Computed values

According to r2SCAN, trigonal CdSb2O6 [P-31m] has a static permittivity of 10.1.
At the r2SCAN and HSE06 level, YMg2Cr3S8 [R-3m] shows a static permittivity of 10.4.
According to r2SCAN, monoclinic bismuth vanadium oxide (Bi4V2O11) [Cm] has a static permittivity of 24.9. As measured, Bi4V2O11 (phase not stated) has a static permittivity of 63 (made by combustion synthesis).
According to r2SCAN and HSE06, monoclinic silver palladium fluoride (Ag3PdF6) [P2_1/c] has a static permittivity of 7.9.
At the r2SCAN+U, with PBEsol+U's ε∞ level, CaCoTi2O6 [P42/nmc] shows a static permittivity of 137.7.
According to PBEsol, tetragonal BeMgGe2P4 [I-4] (-3.6% equibiaxial strain in (001)) (remark: doubtful) has a static permittivity of 12.7.
According to r2SCAN+U and HSE06, monoclinic calcium vanadium oxide (CaV2O4) [P2_1/m] has a static permittivity of 11.7.
According to r2SCAN+rVV10 and HSE06, trigonal calcium manganese telluride (CaMnTe2) [P-3m1] has a static permittivity of 16.4.
At the PBEsol level, tetragonal double perovskite WZnSr2O6 shows a static permittivity of 30.4. In the lab, Sr(Zn0.5W0.5)O3 (alloy, P21/c) shows a static permittivity of 27.5 (ceramic, at 7.0 GHz).
According to r2SCAN+D3(BJ), rhombohedral yttrium tungsten oxide (Y6WO12) [R-3] has a static permittivity of 21.5.
According to r2SCAN+U+rVV10 and HSE06, BiI3-type FeCl3 has a static permittivity of 8.3.
At the PBEsol+U level, rhombohedral barium nickel vanadium oxide (BaNi2V2O8) [R-3] shows a static permittivity of 11.7.
According to r2SCANh, cubic aluminum nitride (AlN) [Fm-3m] has a static permittivity of 17.5. As measured, AlN (phase not stated) has a static permittivity of 9 (gate dielectric).
According to r2SCAN+D3(BJ), monoclinic Mg2Ge2PSb3 [C2] (remark: doubtful) has a static permittivity of 14.0.
According to r2SCANh, 27R-SiC [R3m] has a static permittivity of 9.7. Experiment gives SiC (α, P63mc) a static permittivity of 9.7 (static (0 Hz)).
At the r2SCAN level, orthorhombic TaCu3Se2S2 [Cmm2] shows a static permittivity of 6.5.
At the r2SCAN and r2SCAN+rVV10 level, DyAgTe2 [P-421m] shows a static permittivity of 17.7.
At the r2SCAN+U and PBEsol+U level, trigonal MnBiSbO6 [P-31c] shows a static permittivity of 27.6.
According to r2SCAN, cubic Cs2SiF6 [Fm-3m] (in the Cs2GeF6 lattice) has a static permittivity of 5.3.
According to PBEsol, monoclinic rubidium tin magnesium telluride (Rb2SnMg2Te4) [C2/m] has a static permittivity of 22.8.
At the r2SCAN level, orthorhombic barium vanadium nitride (Ba2VN3) [Cmce] shows a static permittivity of 21.3.
According to r2SCAN, rhombohedral magnesium hafnium nitride (MgHfN2) [R-3m] has a static permittivity of 43.2.
According to r2SCAN, Dy3CuSiS7 [P63] has a static permittivity of 15.2.
According to r2SCAN, triclinic yttrium aluminum oxide (Y4Al4O11) [P1] has a static permittivity of 18.8.